formula & symmetry & theory & magnetic moment [μB/formula unit] \\
\hline
BaHgS$_2$ & I4/mcm & r²SCAN+rVV10 & 0.00 \\
Cs3LaPu2S6 & C2/m & r²SCAN+rVV10 & 10.00 \\